DFT results

Within r²SCAN, Ti5Mo2N7 [P-3m1] is found to have a magnetic moment of 0.00 μB/formula unit.

Within r²SCAN, NaHgF4 [I-4m2] is found to have a net magnetic moment of 0.00 μB per formula unit.